{"formula": "Al3 Cr1 Ru4", "sg": "P4/mmm, no. 123", "xc": "DFT-r2SCAN", "shear modulus μ [GPa]": 126, "Young's modulus [GPa]": 318, "Poisson's coefficient ν": 0.26, "crystal density [g/cm^3]": 8.45, "bulk modulus −V(∂P/∂V) [GPa]": 224, "universal anisotropy index A^U": 0.13}
{"formula": "Cu8 In3 Zr1", "sg": "P3m1, no. 156", "xc": "DFT-r2SCAN", "interband part of Im ε(ω) at a photon energy of 0.5 eV": 76, "interband part of Im ε(ω) at a photon energy of 0.75 eV": 77, "interband part of Im ε(ω) at a photon energy of 1 eV": 92, "interband part of Im ε(ω) at a photon energy of 1.25 eV": 64, "interband part of Im ε(ω) at a photon energy of 1.5 eV": 40, "interband part of Im ε(ω) at a photon energy of 2 eV": 21}